{"compound": "ZnO(0001) with an Y5Sn3 overlayer", "method": "r²SCAN with HSE06 band edges", "remark": "this method failed its lab check", "electron barrier [eV]": -1.06, "hole barrier [eV]": 3.56}
{"compound": "ErMg(110)/ZrSe2(0001) stack", "method": "r²SCAN+rVV10 with HSE06 band edges", "remark": "this method failed a lab check: a barrier's change between two metals on one substrate; 4f levels left out", "electron barrier [eV]": 0.14, "hole barrier [eV]": 0.71}
{"compound": "Ru(0001)/calcite-structured CaCO3(10−14)", "method": "r²SCAN+rVV10 with HSE06 band edges", "electron barrier [eV]": 3.61}
{"compound": "GaSb(110) with a TaB2 overlayer", "method": "r²SCAN with HSE06 band edges", "remark": "this method failed a lab check: a barrier's change between two contacts on one III–V crystal; this method failed a lab check: a barrier's change between two nitrides or other such compounds on Si or Ge", "electron barrier [eV]": 0.20, "hole barrier [eV]": 0.34}
{"compound": "Pb(111)/orthorhombic perovskite-structured LaGaO3(120)", "method": "r²SCAN+rVV10 with HSE06 band edges", "electron barrier [eV]": 1.96}
{"compound": "Tl(0001)/orthorhombic perovskite-structured CaSnO3(001)", "method": "r²SCAN+rVV10 with HSE06 band edges", "electron barrier [eV]": 0.836}
{"compound": "In2AsP(001) with a TiSi2 overlayer", "method": "r²SCAN with HSE06 band edges", "remark": "this method failed a lab check: a barrier's change between two contacts on one III–V crystal; this method failed a lab check: a barrier's change between two nitrides or other such compounds on Si or Ge", "electron barrier [eV]": -0.28, "hole barrier [eV]": 1.03}
{"compound": "Er(10-11)/SrCuAs(0001) stack, fit 2", "method": "r²SCAN+rVV10 with HSE06 band edges", "remark": "this method failed a lab check: a barrier's change between two metals on one substrate; 4f levels left out", "electron barrier [eV]": 0.716, "hole barrier [eV]": -0.192}
{"compound": "BeTe(110) with a TaN overlayer", "method": "r²SCAN with HSE06 band edges", "remark": "this method failed a lab check: a barrier's change between two contacts on one III–V crystal; this method failed a lab check: a barrier's change between two nitrides or other such compounds on Si or Ge", "electron barrier [eV]": 1.99, "hole barrier [eV]": 0.42}
{"compound": "ZnO(10-10) with a RuSb overlayer", "method": "r²SCAN with HSE06 band edges", "remark": "this method failed its lab check", "electron barrier [eV]": 0.31, "hole barrier [eV]": 2.19}
{"compound": "Ca(111)/Be2C(111) stack", "method": "r²SCAN+rVV10 with HSE06 band edges", "remark": "this method failed a lab check: a barrier's change between two metals on one substrate", "electron barrier [eV]": 0.475, "hole barrier [eV]": 1.43}
{"compound": "amorphous Nb0.9Si0.1O2.45/4H-SiC heterojunction", "method": "r²SCAN with hybrid band edges", "remark": "a learned potential made the glass; this method failed a lab check: barrier for electrons", "electron barrier [eV]": -0.428}
{"compound": "Ag(100)/FeAs2(101) stack", "method": "r²SCAN+rVV10 with HSE06 band edges", "remark": "this method failed a lab check: a barrier's change between two metals on one substrate", "electron barrier [eV]": 0.863, "hole barrier [eV]": 0.461}
{"compound": "Se-for-As substitution at the Ag/GaAs interface, Ag(110) on GaAs(110)", "system": "2.2×10¹⁴ per cm²", "method": "r²SCAN", "remark": "a lone dopant may differ; an idealized interface; this method failed its lab check on Si and Ge", "electron barrier [eV]": 0.56, "hole barrier [eV]": 0.40}
{"compound": "Ag(111)/CuGaO2(11-20) stack, fit 3", "method": "r²SCAN+rVV10 with HSE06 band edges", "remark": "this method failed a lab check: a barrier's change between two metals on one substrate", "electron barrier [eV]": 1.25, "hole barrier [eV]": 1.19}
{"compound": "Cd2SeTe(001) with a Mg2Y overlayer", "method": "r²SCAN with HSE06 band edges", "remark": "this method failed its lab check", "electron barrier [eV]": -0.08, "hole barrier [eV]": 1.17}
{"compound": "6H-SiC(0001) with a VNi2 overlayer", "method": "r²SCAN with HSE06 band edges", "remark": "this method failed its lab check", "electron barrier [eV]": 1.04, "hole barrier [eV]": 1.87}
{"compound": "RhTe(10-10)/cubic CdS(110) stack", "method": "r²SCAN+rVV10 with HSE06 band edges", "remark": "this method failed a lab check: a barrier's change between two metals on one substrate", "electron barrier [eV]": 0.27, "hole barrier [eV]": 1.84}
{"compound": "substitutional Y on the Ti site at the TiSi(001)/Si(111) interface", "system": "1.95×10¹⁴ per cm²", "method": "HSE", "remark": "an idealized interface; the same calculation in r2SCAN failed its lab check", "electron barrier [eV]": 0.45, "hole barrier [eV]": 0.70}
{"compound": "Fm-3m Cu(111) on Pnnm In4Te3(010)", "method": "r²SCAN+rVV10 with HSE06 band edges", "remark": "this method failed a lab check: a barrier's change between two metals on one substrate", "electron barrier [eV]": 0.130, "hole barrier [eV]": 0.336}
{"compound": "Ag(001) on Sc2O3(110) (bixbyite structure)", "method": "r²SCAN+rVV10 with HSE06 band edges", "electron barrier [eV]": 2.39}
{"compound": "LaSe(100)/Ba5Nb4O15(0001) stack", "method": "r²SCAN+rVV10 with HSE06 band edges", "remark": "this method failed a lab check: a barrier's change between two metals on one substrate", "electron barrier [eV]": 0.50, "hole barrier [eV]": 3.60}
{"compound": "Fm-3m Ir(110) on Fm-3m MgO(100), fit 2", "method": "r²SCAN+rVV10 with HSE06 band edges", "remark": "this method failed a lab check: a barrier's change between two metals on one substrate", "electron barrier [eV]": 3.41, "hole barrier [eV]": 3.28}
{"compound": "Pd/GaN junction, Pd(001) on GaN(0001), with Mg_Ga at the interface", "system": "1.42×10¹⁴ per cm²", "method": "HSE", "remark": "the cell has a built-in field; a lone dopant may differ; an idealized interface; the same calculation in r2SCAN failed its lab check on Si and Ge", "electron barrier [eV]": 1.98, "hole barrier [eV]": 1.21}